crystal & symmetry & method & result \\
\hline
TbRh2Ge2 & I4/mmm & r2SCAN meta-GGA & rms displacement along one axis at 298 K (Tb) 0.084 Å; rms displacement along one axis at 298 K (Rh) 0.069 Å; rms displacement along one axis at 298 K (Ge) 0.071 Å \\
LiLa2VO6 & P-1 & r2SCAN meta-GGA & rms displacement along one axis at 298 K (Li) 0.111 Å; rms displacement along one axis at 298 K (La) 0.073 Å; rms displacement along one axis at 298 K (V) 0.074 Å; rms displacement along one axis at 298 K (O) 0.093 Å \\
RbBiF6 & R-3 & r2SCAN meta-GGA & rms displacement along one axis at 298 K (Rb) 0.163 Å; rms displacement along one axis at 298 K (Bi) 0.133 Å; rms displacement along one axis at 298 K (F) 0.183 Å \\
ZnC6H2O4N2·2H2O & P-1 & r2SCAN+rVV10 & rms displacement along one axis at 298 K (Zn) 0.120 Å; rms displacement along one axis at 298 K (C) 0.114 Å; rms displacement along one axis at 298 K (O) 0.137 Å; rms displacement along one axis at 298 K (N) 0.114 Å; rms displacement along one axis at 298 K (H) 0.177 Å \\